We ran DFT-PBE on Sn3TlN (Pm-3m) and found that its unit cell volume is 118.1 Å³, its number of atoms in the cell is 5 and its volume per atom is 23.63 Å³. We ran DFT-r2SCAN on InGaPb2 (P4/nmm) and found that its unit cell volume is 219.0 Å³, its number of formula units Z is 2 and its volume per atom is 27.38 Å³. We ran MACE-MPA-0 (machine-learned potential) on Ga7N3As3Sb (R3m) and found that its unit cell volume (hexagonal axes) is 786.6 Å³ and its number of atoms in the cell is 42. When PtAgCu2 (P2/m) is calculated with DFT (LDA), the unit cell volume (4 atoms) is 53.44 Å³ and the volume per atom is 13.36 Å³. When zincblende aluminum phosphide is calculated with DFT (LDA), the unit cell volume (8 atoms) is 159.8 Å³. We ran DFT-r2SCAN on Cd2Zn3Ga3 (R32) and found that its unit cell volume (hexagonal axes) is 428.7 Å³ and its number of atoms in the cell is 24. We ran PET-MAD-S 1.6+D3(BJ) (machine-learned potential) on Sn2PbSiO8 (Cmmm) and found that its unit cell volume (Z = 2) is 270.5 Å³. We ran DFT-PBE on ScFe3Co2 (P6/mmm) and found that its unit cell volume is 80.52 Å³ and its number of formula units Z is 1. When Mn3SeS2 (I4/mmm) is calculated with r2SCAN+rVV10, the unit cell volume is 215.3 Å³ and the number of formula units Z is 2. We ran DFT-r2SCAN on Cu4AuZn (C2/m) and found that its unit cell volume is 154.2 Å³, its number of formula units Z is 2 and its volume per atom is 12.85 Å³. When RhIrSi (Pnma) is calculated with DFT-PBE, the unit cell volume is 163.7 Å³ and the number of atoms in the cell is 12. When Y3Pt2Ni (P21/m) is calculated with DFT-PBEsol, the unit cell volume is 250.4 Å³ and the number of atoms in the cell is 12. We ran MACE-MPA-0 (machine-learned potential) on Au2CuInSn4 (P2/m) and found that its unit cell volume is 195.1 Å³ and its number of formula units Z is 1. We ran DFT-r2SCAN on Rb2O2 (Cmce) and found that its unit cell volume (16 atoms) is 352.5 Å³. When InSb3S6 (Cmc21) is calculated with r2SCAN+rVV10, the unit cell volume (40 atoms) is 1044 Å³. We ran DFT-r2SCAN on HfIr5Al4 (P4/mmm) and found that its unit cell volume is 141.5 Å³ and its number of atoms in the cell is 10.